With r2SCAN + SOC, we obtain for ZrAg₃KS₄ (P4̄3m, cubic) a Δ_SO of 0.071 eV, a spin splitting of the valence band of 0.00 meV and a conduction-band spin splitting of 0.00 meV. Calculations on BiHoRb₂Se₄ (P2/m, monoclinic) with HSE06 (remark: 4f levels left out) yield a calculated minimum vertical gap between the valence and conduction bands of 2.57 eV. Calculations on I4₁md TaP(001) on P2₁/c Ba₃As₁₄(010) with r2SCAN+rVV10 yield a shortest interatomic distance across the interface of 2.56 Å. Calculations on Ba₇MnB₆O₁₈ (R3̄, rhombohedral) with r2SCAN+U and HSE06 yield a frequency of the highest polar LO mode of 1336 cm⁻¹. With HSE06, we obtain for neutral antisite As on the Pd sublattice (As_Pd) (12-fold site) in Pd₅PtAs (P4/mmm, tetragonal) (28 atoms/cell) an average DOS within approximately ±0.4 eV of the Fermi level of 0.412 states/eV per atom. Calculations on Na2CdHfO4 (P2/m) with r2SCAN shifted to the HSE06 gap yield a refractive index (589 nm, nearly ⊥ ab plane) of 1.85, a refractive index n_b at 589 nm of 1.95 and a n(589 nm) at 9° from the a axis of 1.97. Calculations on La5Co2Sn (I4/mcm) with r2SCAN yield a mass per unit volume of 6.81 g/cm³. With HSE06, we obtain for YBS₃ (P2₁/c, monoclinic) a calculated minimum vertical gap between the valence and conduction bands of 2.99 eV and a calculated band-gap energy (incl. SOC) of 2.86 eV. With HSE06, we obtain for Se incorporated on the S sublattice (Se_S) (site 2 of 6) in KP₂BiS₆ (P2₁, monoclinic) (substitution level 1/24) a lattice parameter a of 6.729 Å, a b of 7.727 Å, a c-axis length of 10.06 Å, an avg. dopant–NN distance of 2.182 Å and a lattice volume change on a per-atom basis of 0.819 %. With r2SCAN, we obtain for CoZr₃CsP₂Se₂(0001) (P3m1, trigonal) a surface energy σ of 0.3 J/m^2. Calculations on AlVO4 (Cmcm) with r2SCAN yield a root-mean-square displacement of Al along one axis at 298 K of 0.065 Å, a root-mean-square displacement of V along one axis at 298 K of 0.058 Å and a root-mean-square displacement of O along one axis at 298 K of 0.075 Å. Calculations on Zn₈TiZr₃(0001) (R3m, rhombohedral) (3 Zn termination above Zr, Zn and Zr and, on the other side, Zr termination above Zn) with r2SCAN yield a surface energy averaged over both terminations of 1.69 J/m^2 and a half the trace of the mean surface stress tensor (tensile positive) of 1.6 N/m. Calculations on Cr₃V₅ (R32, rhombohedral) with LDA yield an average DOS within approximately ±0.4 eV of the Fermi level of 1.232 states/eV per atom. With r2SCAN+U, we obtain for NpIn₂CdCl₈ (P2/m, monoclinic) an enthalpy of formation of -1.5 eV atom⁻¹. With DSH, we obtain for BaSn2O3 (Imma) a calculated minimum direct energy gap of 1.873 eV. Calculations on BiGa₂SbO₈ (Cmmm, orthorhombic) with HSE03 yield a calculated minimum direct energy gap of 1.380 eV. With r2SCAN, we obtain for Ag₂UBa₂S₅ (C2/m, monoclinic) an electron effective mass of 2.54 m_e. Calculations on Er2Al3Ge4 (Cmce) with r2SCAN yield an optical dielectric constant (real part, 633 nm) of 0.81 and an imaginary part of the dielectric function at 633 nm of 36. Calculations on Zn₈Cu₄Sc (I4/mmm, tetragonal) with r2SCAN yield a worst-axis resistivity scaling figure of merit ρ_0 × λ of 13.0 ×10⁻¹⁶ Ω m². Calculations on SnCa₂O₄ (Cmce, orthorhombic) with r2SCAN yield a Sn–O nearest-neighbor distance of 2.04 Å and a Ca–O nearest-neighbor distance of 2.21 Å. Calculations on Te incorporated on the Cl sublattice (Te_Cl) (site 2 of 2) in AuRb₄ICl₂ (P2/m, monoclinic) (substitution level 1/8) with N12 (remark: doubtful: differences from other cells or methods may come from unequal k-meshes, smearings or other settings) yield a maximum spin magnetic moment on a single atom of 0.385 μB. With r2SCAN+U, we obtain for ULuF₆ (Fm3̄m, cubic) an avg. Bader charge (Lu) of 2.38 e, an avg. Bader charge (U) of 2.43 e and an avg. Bader charge (F) of -0.80 e. With r2SCAN, we obtain for AlNiNd₃S₇ (P6₃, hexagonal) an EFG tensor eigenvalue V_zz for Ni of 1.08 ×10²¹ V/m², an electric field gradient asymmetry η at the nickel nucleus of 0.00, an absolute value of the nuclear quadrupole coupling constant of nickel of 4.22 MHz, a highest-frequency Ni NQR line of 2.11 MHz, an EFG tensor eigenvalue V_zz for Al of -0.183 ×10²¹ V/m² and an electric field gradient asymmetry η at the aluminum nucleus of 0.00. With r2SCAN+rVV10, we obtain for In₂TlRbBr₄ (P2/m, monoclinic) a hole effective mass at 12° from the a axis of 0.39 m_e and a m_h* perpendicular to that direction of 0.40 m_e.